Calculated properties

We ran DFT-HSE06 on a-GeSiTe (atomic ratio Ge:Si:Te = 28:20:52) (remark: a learned potential made the glass) and found that its theoretical bandgap energy with band tails omitted is 1.487 eV.